First-principles data

Q: What does PBEsol give for monoclinic Ga5NPAs3 (space group Cm, no. 8)?
A: The atomic volume is 19.4 A^3/atom.